Calculated properties

* rhombohedral Sc4IrNi2Zn (R-3m, #166), neutral Zn_Ir, 32-atom simulation cell, with respect to the elemental phases: LDA (remark: doubtful: it includes the strain energy of another functional's geometry) E_form 1.58 eV
* rhombohedral Sc2PbZrO6 (R3, #146), neutral V_O (site 1 of 2), 30-atom simulation cell, with respect to the elemental phases: r²SCAN+rVV10 E_form 6.48 eV
* Sr2MgIr4Ge3 (P-4m2), neutral C interstitial, 30-atom cell, from the pure elements: MS-PBEl (remark: doubtful: it includes the strain energy of another functional's geometry) E_form 1.88 eV
* rhombohedral RuBO3 (R-3c, #167), neutral V_O, O-rich limit: r²SCAN E_form 5.65 eV
* tetragonal TiRh4Zn2Ge (P4/mmm, #123), neutral V_Zn (site 1 of 2), 32-atom simulation cell, with respect to the elemental phases: PET-OMAD-S (machine-learned potential) E_form 0.97 eV
* SbSiSe3 (R-3), neutral Se vacancy, Se-rich: r²SCAN+rVV10 E_form 2.08 eV
* orthorhombic Cd3S2Se (Immm, #71), neutral V_S, 30-atom simulation cell, with respect to the elemental phases: HSE06 (remark: doubtful: it includes the strain energy of another functional's geometry) E_form 2.48 eV
* tetragonal SrCaIr2Si2 (P4mm, #99), neutral Ir_Si (site 2 of 2), 24-atom simulation cell, with respect to the elemental phases: r²SCAN E_form 2.57 eV
* AgIn3As2Te2 (P-4m2), neutral Te vacancy, Te-rich: r²SCAN+rVV10 E_form 2.12 eV
* rhombohedral Ti3CoS6 (R-3, #148), neutral V_Ti (site 1 of 2), 30-atom simulation cell, with respect to the elemental phases: MACE-MPA-0 (machine-learned potential) E_form 4.78 eV
* trigonal Y9Al3N2 (P-3m1, #164), neutral Al_Y (13-fold site), 28-atom simulation cell, with respect to the elemental phases: PET-OMat-S (machine-learned potential) E_form 0.36 eV
* half-Heusler YbPtSb, neutral Sb_Pt, 24-atom simulation cell, with respect to the elemental phases: PBEsol E_form 1.99 eV